{"formula": "CeZnGe2", "sg": "No. 139", "xc": "DFT (r2SCAN)", "cell volume V (Z = 4) [Å³]": 329.3}